Computed values

When Zr on AlAs(110) is calculated with r²SCAN with HSE06 band edges (remark: this method failed a lab check: a barrier's change between two contacts on one III–V crystal; this method failed a lab check: a barrier's change between two nitrides or other such compounds on Si or Ge), the electron barrier is 0.63 eV and the hole barrier is 1.36 eV.
We ran r²SCAN+rVV10 with HSE06 band edges on a film of Pnma Ni₂Si(101) on Immm CsO(010) (remark: this method failed a lab check: a barrier's change between two metals on one substrate) and found that its electron barrier is 2.52 eV and its hole barrier is 0.71 eV.
We ran r²SCAN+rVV10 with HSE06 band edges on a film of Fm3̄m ZrN(100) on F4̄3m GaP(110) (remark: this method failed a lab check: a barrier's change between two metals on one substrate) and found that its electron barrier is 1.53 eV and its hole barrier is 0.68 eV.
We ran r²SCAN+rVV10 with HSE06 band edges on a film of P3̄1m Ta₂N(101̄0) on Immm Na₂PtO₂(011) (remark: this method failed a lab check: a barrier's change between two metals on one substrate) and found that its electron barrier is 0.84 eV and its hole barrier is 2.35 eV.